Calculated properties

K2InPuBr6 (P21/c) / r2SCAN+U / magnetisation 0.16 T
Fe3CoNi6 (P21/m) / r²SCAN / magnetisation 1.59 T / spin polarisation at Fermi level -57 %
TaMnGe (P-62m) / r²SCAN / magnetisation 0.21 T / spin polarisation at Fermi level -22 %
Cs5CaNi4F15 (P63/mmc) / r2SCAN+U / magnetisation 0.22 T
MnRuSi2 (Pmma) / r²SCAN / magnetisation 0.17 T / spin polarisation at Fermi level -60 %
ZrVTe4 (P2/m) / r2SCAN+rVV10 / magnetisation 0.10 T / spin polarisation at Fermi level 45 %
C6H18Cl4CoN2 (P-1) / r2SCAN+rVV10 / magnetisation 0.11 T
C16H24MnN6O10S4 (P-1) / r2SCAN+rVV10 / magnetisation 0.097 T
Ni5RhPt6 (Immm) / r²SCAN / magnetisation 0.55 T / spin polarisation at Fermi level -49 %
CaLaIrO6 (P-31c) / r²SCAN / magnetisation 0.18 T / spin polarisation at Fermi level 100 %
C4H14MnN8O6 (P-1) / r2SCAN+rVV10 / magnetisation 0.19 T
Ba3LuIr2O9 (P63/mmc) / r²SCAN / magnetisation 0.051 T / spin polarisation at Fermi level -48 %
Sc2Co2Ge (Immm) / r²SCAN / magnetisation 0.15 T / spin polarisation at Fermi level -13 %
FePdCu (C2/m) / r²SCAN / magnetisation 1.01 T / spin polarisation at Fermi level -43 %
BaRh (R-3m) / r2SCAN+rVV10 / magnetisation 0.12 T / spin polarisation at Fermi level -59 %
VCo4Pt (P6/mmm) / r²SCAN / magnetisation 0.82 T / spin polarisation at Fermi level -46 %
RbMnFe2Cl8 (C2/m) / r2SCAN+U+rVV10 / magnetisation 0.14 T / spin polarisation at Fermi level -100 %
Ba24Sr5 (Cm) / r²SCAN / magnetisation 0.036 T / spin polarisation at Fermi level 5 %
PbPuCl6 (R-3) / r2SCAN+U / magnetisation 0.19 T
MnBO3 (R-3) / r2SCAN+U / magnetisation 1.02 T
BaAsTeO6 (P312) / r²SCAN / magnetisation 0.057 T / spin polarisation at Fermi level 58 %
Ba2InZrO6 (P4/mmm) / r²SCAN / magnetisation 0.076 T / spin polarisation at Fermi level -90 %
Fr4Cu3F10 (C2/m) / r²SCAN / magnetisation 0.11 T
CoIrPd (I4mm) / r²SCAN / magnetisation 0.94 T / spin polarisation at Fermi level -27 %